Calculated properties

Na3SbTe4 (P-43m)
functional: DFT (PBE)
volume of the conventional unit cell (8 atoms): 459.1 Å³

In2Al2P3As (R3m)
functional: DFT (r2SCAN)
volume of the conventional unit cell (hexagonal axes): 566.7 Å³
number of formula units Z: 3

RbO3Cl (R3m)
functional: optB88-vdW
volume of the conventional unit cell (hexagonal axes, 15 atoms): 256.0 Å³
volume per atom: 17.07 Å³

MgY2Se4 (C2)
functional: DFT (r2SCAN)
volume of the conventional unit cell: 466.5 Å³
number of formula units Z: 2

bismuth monoiodide (Fm-3m)
functional: PBE+D3(BJ)
volume of the conventional unit cell: 292.1 Å³
number of formula units Z: 4

Na2Zn2Se3 (C2/c)
functional: r²SCAN+rVV10
volume of the conventional unit cell (56 atoms): 1276 Å³
volume per atom: 22.78 Å³

Sc2InGa3N6 (P31m)
functional: PET-OMat-S (machine-learned potential)
volume of the conventional unit cell: 161.5 Å³
number of formula units Z: 1

Sc2CoAs (Amm2)
functional: DFT (PBEsol)
volume of the conventional unit cell: 134.8 Å³
number of atoms in the cell: 8
volume per atom: 16.85 Å³

BaCa2O3 (P63/mmc)
functional: DFT (r2SCAN)
volume of the conventional unit cell (Z = 2): 190.0 Å³

Ta4Al3Ru (Im-3m)
functional: DFT (PBEsol)
volume of the conventional unit cell (16 atoms): 256.4 Å³

CaPb2S3 (I4/mmm)
functional: DFT-LDA
volume of the conventional unit cell: 292.3 Å³
number of formula units Z: 2

B7N6P (I-4m2)
functional: GFN1-xTB (tight binding)
volume of the conventional unit cell: 186.6 Å³
number of formula units Z: 2

Sc31ZrAg32 (Im-3m)
functional: DFT (r2SCAN)
volume of the conventional unit cell: 2552 Å³
number of formula units Z: 2

Pt2ZnSn4 (R-3m)
functional: DFT (r2SCAN)
volume of the conventional unit cell (hexagonal axes): 458.2 Å³
number of formula units Z: 3
volume per atom: 21.82 Å³

ScTaO4 (I-4m2)
functional: SevenNet-l3i5+D3(BJ) (machine-learned potential)
volume of the conventional unit cell (12 atoms): 160.0 Å³

RbMgMnCl6 (C2)
functional: r²SCAN+rVV10
volume of the conventional unit cell: 501.6 Å³
number of atoms in the cell: 18
volume per atom: 27.87 Å³